Computed values

Crystal & Space group & experiment & Method & Result \\
\hline
In2(CN2)3 & R-3c & - & Boltzmann equation in r²SCAN & coherence fraction κ$_C$/(κ$_P$ + κ$_C$) at room temperature from r2SCAN BTE calculations 9.41 %; lattice thermal conductivity anisotropy ratio κ$_{max}$/κ$_{min}$ at room temperature (BTE, r2SCAN) 1.90; lattice contribution to the thermal conductivity along the least conducting axis at room temperature, calculated by solving the BTE with the r²SCAN functional 3.48 W/m-K; mean ratio of phonon line width to phonon frequency at room temperature (DFT-BTE, r2SCAN) 2.60 %; mean phonon thermal conductivity at room temperature calculated with the r2SCAN functional 4.53 W/m-K \\
zinc telluride & - & thermal conductivity = 0.18 W/(cm K) (cubic, 300 K) & Boltzmann equation in r²SCAN+rVV10 & coherence fraction κ$_C$/(κ$_P$ + κ$_C$) at room temperature from r2SCAN BTE calculations 0.71 %; lattice thermal conductivity anisotropy ratio κ$_{max}$/κ$_{min}$ at room temperature (BTE, r2SCAN) 1.00; lattice contribution to the thermal conductivity along the least conducting axis at room temperature, calculated by solving the BTE with the r²SCAN functional 20.58 W/m-K; mean ratio of phonon line width to phonon frequency at room temperature (DFT-BTE, r2SCAN) 1.07 %; r2SCAN BTE lattice thermal conductivity at room temperature, averaged over x, y and z 20.58 W/m-K \\